DFT results

## CuB₄O₇ [Cmcm]
PBEsol results
calculated widest band gap in the vicinity of the Fermi level: 4.450 eV
calculated HOMO-LUMO energy gap ΔE_HL: 0.430 eV

## SrF₂(111)/1L-WS₂
r2SCAN+rVV10 results
remark: this method missed its lab check
out-of-plane high-frequency dielectric constant of the film: 2.18

## TbCoSi [Pnma]
r2SCAN results
bulk modulus B: 94 GPa

## SrNiIn3 [I4mm]
r2SCAN results
bulk modulus B: 57 GPa

## Ca₃Mn₂V₃O₁₂ [Ia3̄d]
HSE06 results
calculated energy band gap: 0.00 eV

## FeOF [I4₁/a]
r2SCAN+U results
effective hole mass parallel to the ab plane: 3.6 m0
hole effective mass along the c axis: 2.2 m0

## Nb₅Si₃ [I4/mcm]
r2SCAN results
real relative permittivity (n² − k²) at 633 nm: 0.38
optical dielectric constant (imaginary part, 633 nm): 21

## MgCdSi₂As₄ [I4̄], Cd antisite on the Mg site, growth conditions most conducive to defect formation
r2SCAN with HSE06 band edges results
formation energy at the VBM for charge state +2: 0.90 eV
formation energy at the VBM for charge state +1: 0.34 eV
formation energy at the VBM for charge state 0: 0.03 eV